First-principles data

## orthorhombic ErSi (Cmcm)
DFT-r2SCAN results
reflection dip wavelength λ_dip: 670 nm
reflectivity at the bottom of the spectral dip: 39 %

## hexagonal CaP (P6̄2m)
r²SCAN with spin–orbit coupling results
remark: The undoped crystal's own electrons and holes change the coefficient by 10 μV/K or more up to 10¹⁸ per cm³ at 600 K and up to 10¹⁹ at 900 K, and the second set's often at heavier doping and lower temperature too. Those values, of which some even have their sign reversed, hang on the gap, and on giving electrons and holes the same relaxation time. r2SCAN usually makes a gap too narrow. HSE06 gives these bands a gap of 0.97 eV
σ/τ (undoped, 300 K): 2.2e-05 ×10¹⁸ per Ω m s
σ/τ (undoped, 600 K): 0.023 ×10¹⁸ per Ω m s
σ/τ (undoped, 900 K): 0.30 ×10¹⁸ per Ω m s

## triclinic PdNa₂Rb₄Ge₂S₈ (P1̄)
rev-vdW-DF2 results
net spin moment: 0.00 μ_B/atom

## amorphous As₂₂Ga₂₀Se₃₆S₂₂
r²SCAN+rVV10 results
remark: a learned potential made the glass
density: 4.12 g/cm^3

## rhombohedral LaAl₃B₄O₁₂ (R32)
DFT-r2SCAN results
piezoelectric stress coefficient e33 maximized over crystal orientation: 0.96 C/m2
largest longitudinal piezoelectric charge coefficient: 5.9 pC/N
largest piezoelectric shear constant d: 12.8 pC/N
absolute value of the hydrostatic piezoelectric charge coefficient: 0.0 pC/N
largest longitudinal piezoelectric voltage constant: 57.2 mV m/N
maximum piezoelectric coupling k² for the thickness mode: 2.6 %

## hexagonal Ni₇Mo (P6̄m2)
optB86b-vdW results
average volume per atom: 11.1 Å3/atom

## HoCo3Ga2 (P6/mmm)
DFT-r2SCAN results
mean Bader effective charge QB of Ho: 1.56 e
mean Bader effective charge QB of Co: -0.43 e
mean Bader effective charge QB of Ga: -0.14 e

## Mo₃S₄ contact to AlN(0001)
r²SCAN with HSE06 band edges results
remark: this method failed its lab check
Ec − EF at the interface: 2.50 eV
EF − Ev at the interface: 3.11 eV